We ran r2SCAN meta-GGA on Ga3 Ni1 (Pnma) and found that its plasma frequency is 5.64 eV, its rms band velocity at the Fermi level is 8.08 ×10⁵ m/s, its product of resistivity and mean free path is 13.4 ×10⁻¹⁶ Ω m², its ωp,min is 5.46 eV, its max. plasma freq. is 5.88 eV and its resistivity scaling figure of merit ρλ for the best axis is 12.6 ×10⁻¹⁶ Ω m².